DFT results

Compound & Symmetry & Case & Method & Remark & Result \\
\hline
TiSi₂O₆ & #15 & Ga replacing Ti (Ga_Ti) & r2SCAN, against HSE06's band edges & - & acceptor level above the VBM 1.85 eV; deepest defect transition level, from the nearer of the VBM and CBM 1.85 eV \\
K2NaMnO4 & Fddd & - & r2SCAN+U & - & bulk modulus B 44 GPa \\
I-42d CdSnP2(101) on P63/m Si3N4(11-20) & - & - & r2SCAN+rVV10 & - & work of separation W_sep 1.76 J/m²; shortest interfacial contact distance 1.74 angstrom; interfacial dipole shift -3.19 eV \\
Cd4B6O13 & I-43m & - & r2SCAN+rVV10 & - & bulk modulus B 190 GPa \\
SnCdLi₂ & #225 & - & r2SCAN & - & Cd 4d orbital occupancy per atom 10; centre of gravity of the occupied Cd 4d states with respect to the Fermi energy -9.22 eV; Sn 5s orbital occupancy per atom 1.6; centre of gravity of the occupied Sn 5s states with respect to the Fermi energy -7.19 eV; Sn 5p orbital occupancy per atom 3.9; centre of gravity of the occupied Sn 5p states with respect to the Fermi energy -2.18 eV \\
Ba₃B₂Hf₃O₁₂ & #189 & - & r2SCAN+D3(BJ)-ATM & - & static relative permittivity 19.0 \\
I4/mmm Ba2SnO4(001) on R-3m CuGaO2(01-12) & - & - & r2SCAN+rVV10 & - & work of separation W_sep 0.872 J/m²; shortest interfacial contact distance 1.98 angstrom; interfacial dipole shift -2.52 eV \\
Al₄AuScGe₂ (0001) surface & #166 & half a layer of Sc termination above Ge & r2SCAN & - & surface energy γ 1.23 J/m² \\
AgLiSe & #216 & on the lattice of LiAgTe & MACE-MPA-0 (machine-learned potential) & without LO-TO splitting & highest-frequency Γ mode without LO–TO splitting 134 1/cm \\
PdCo₂Ge₂ & #127 & - & r2SCAN+SOC & - & magnetocrystalline anisotropy coefficient 0.13 MJ/m³; magnetic anisotropy energy (MAE) 0.027 meV per magnetic atom \\
Zn₃Cr₄Ti₂C₃ & #15 & - & r2SCAN & - & net magnetization 0.00 μ_B/atom \\
Nb₂PTe₂ & #166 & - & r2SCAN+rVV10 & - & real part of the dielectric function at 633 nm 17; imaginary relative permittivity (2nk) at 633 nm 16 \\